DFT results

Hf2FePdCu2Al2 (space group P-4m2) | r²SCAN | nearest-neighbour Cu–Al distance: 2.65 Å | nearest-neighbour Fe–Al distance: 2.65 Å | nearest-neighbour Hf–Cu distance: 2.67 Å | nearest-neighbour Hf–Fe distance: 2.67 Å | nearest-neighbour Hf–Pd distance: 2.71 Å
barium aluminum silicide Ba4Al3Si (space group Pmm2) | r²SCAN | nearest-neighbour Al–Si distance: 2.67 Å | dNN(Al–Al): 2.68 Å | nearest-neighbour Ba–Al distance: 3.49 Å
zirconium indium nitride Zr2InN (space group R-3m) | r²SCAN | nearest-neighbour Zr–N distance: 2.27 Å | nearest-neighbour Zr–In distance: 3.13 Å
radium lanthanum platinum oxide RaLa2PtO5 (space group P4/mbm) | r²SCAN | nearest-neighbour Pt–O distance: 2.02 Å | nearest-neighbour La–O distance: 2.36 Å | nearest-neighbour Ra–O distance: 2.99 Å
Ca3Mn2AmO8 (space group P4mm) | r2SCAN+U | nearest-neighbour Mn–O distance: 1.88 Å | nearest-neighbour Am–O distance: 2.20 Å | nearest-neighbour Ca–O distance: 2.21 Å
BaNi4Bi12 (space group Im-3) | r2SCAN+rVV10 | nearest-neighbour Ni–Bi distance: 2.68 Å | nearest-neighbour Ba–Bi distance: 3.61 Å
SrAg2SiSe3S (space group P1) | r2SCAN+rVV10 | nearest-neighbour Si–S distance: 2.12 Å | nearest-neighbour Si–Se distance: 2.28 Å | nearest-neighbour Ag–S distance: 2.52 Å | nearest-neighbour Ag–Se distance: 2.59 Å | nearest-neighbour Sr–Se distance: 3.20 Å
cesium sodium indium chloride Cs2NaInCl6 (space group Fm-3m) | r2SCAN+rVV10 | nearest-neighbour In–Cl distance: 2.52 Å | nearest-neighbour Na–Cl distance: 2.71 Å | nearest-neighbour Cs–Cl distance: 3.70 Å
indium telluride In2Te5 (space group I4/m) | r2SCAN+rVV10 | nearest-neighbour In–Te distance: 2.83 Å | dNN(Te–Te): 3.04 Å
yttrium hafnium oxide Y2HfO5 (space group Pnma) | r²SCAN | nearest-neighbour Hf–O distance: 1.98 Å | nearest-neighbour Y–O distance: 2.18 Å
beta-Zr2N2S | r²SCAN | nearest-neighbour Zr–N distance: 2.13 Å | nearest-neighbour Zr–S distance: 2.83 Å
yttrium silicide YSi (space group P21/m) | r²SCAN | dNN(Si–Si): 2.48 Å | nearest-neighbour Y–Si distance: 2.95 Å
V2WOs intermetallic (space group Fm-3m) | r²SCAN | nearest-neighbour V–Os distance: 2.62 Å | nearest-neighbour V–W distance: 2.62 Å
NbAg2Au8 intermetallic (space group C2/m) | r²SCAN | dNN(Au–Au): 2.86 Å | nearest-neighbour Nb–Au distance: 2.87 Å | nearest-neighbour Ag–Au distance: 2.88 Å
nickel gallium selenide Ni6GaSe2 (space group I4mm) | r²SCAN | nearest-neighbour Ni–Se distance: 2.28 Å | dNN(Ni–Ni): 2.50 Å | nearest-neighbour Ni–Ga distance: 2.51 Å
Cs4Y3NpS8 (space group R-3m) | r2SCAN+rVV10 | nearest-neighbour Y–S distance: 2.77 Å | nearest-neighbour Np–S distance: 2.82 Å | nearest-neighbour Cs–S distance: 3.44 Å
Ca3Au4Zn4 intermetallic (space group Immm) | r²SCAN | nearest-neighbour Au–Zn distance: 2.62 Å | nearest-neighbour Ca–Au distance: 3.08 Å
PbBi2TeO8 (space group Cmmm) | r²SCAN | nearest-neighbour Te–O distance: 1.92 Å | nearest-neighbour Pb–O distance: 2.05 Å | nearest-neighbour Bi–O distance: 2.31 Å
α′-Ag3In (space group Pm-3m) | r²SCAN | dNN(Ag–Ag): 2.96 Å | nearest-neighbour Ag–In distance: 2.96 Å
sodium plutonium sulfide Na3PuS4 (space group P2/c) | r²SCAN | nearest-neighbour Pu–S distance: 2.56 Å | nearest-neighbour Na–S distance: 2.79 Å
Sn4O(PO4)2 (space group P-1) | r²SCAN | nearest-neighbour P–O distance: 1.51 Å | nearest-neighbour Sn–O distance: 2.06 Å
lanthanum hafnium oxide La2HfO5 (space group Pnma) | r²SCAN | nearest-neighbour Hf–O distance: 2.03 Å | nearest-neighbour La–O distance: 2.31 Å
SrMgAgGa2 intermetallic (space group Imm2) | r²SCAN | nearest-neighbour Ag–Ga distance: 2.63 Å | dNN(Ga–Ga): 2.65 Å | nearest-neighbour Mg–Ga distance: 2.71 Å | nearest-neighbour Sr–Ga distance: 3.37 Å
TiRhGa5 (space group P4/mmm) | r²SCAN | nearest-neighbour Rh–Ga distance: 2.49 Å | dNN(Ga–Ga): 2.79 Å | nearest-neighbour Ti–Ga distance: 2.79 Å
sodium lithium cerium fluoride NaLiCeF6 (space group P-31c) | r²SCAN | nearest-neighbour Li–F distance: 2.04 Å | nearest-neighbour Ce–F distance: 2.17 Å | nearest-neighbour Na–F distance: 2.31 Å
RuIr2Sn7 intermetallic (space group Fmm2) | r²SCAN | nearest-neighbour Ir–Sn distance: 2.74 Å | nearest-neighbour Ru–Sn distance: 2.74 Å
Zr3FeAl3Sn2 intermetallic (space group P-62m) | r²SCAN | nearest-neighbour Fe–Al distance: 2.56 Å | nearest-neighbour Zr–Fe distance: 2.59 Å | nearest-neighbour Al–Sn distance: 2.80 Å
Ni (space group R-3m) | r²SCAN | dNN(Ni–Ni): 2.46 Å
V6MnGa5 (space group Cmmm) | r²SCAN | nearest-neighbour Mn–Ga distance: 2.61 Å | dNN(Ga–Ga): 2.64 Å | nearest-neighbour V–Ga distance: 2.64 Å | dNN(V–V): 2.64 Å
C4H4Ag2O4S (space group P21/c) | r2SCAN+rVV10 | nearest-neighbour H–C distance: 1.09 Å | nearest-neighbour C–O distance: 1.25 Å | nearest-neighbour C–S distance: 1.81 Å | nearest-neighbour Ag–O distance: 2.23 Å
YNi2Ga3 intermetallic (space group P6/mmm) | r²SCAN | nearest-neighbour Ni–Ga distance: 2.40 Å | dNN(Ga–Ga): 2.56 Å | nearest-neighbour Y–Ga distance: 2.96 Å
C10H20N2O6 (space group P21/c) | r2SCAN+rVV10 | nearest-neighbour H–N distance: 1.04 Å | nearest-neighbour C–H distance: 1.09 Å | nearest-neighbour C–O distance: 1.25 Å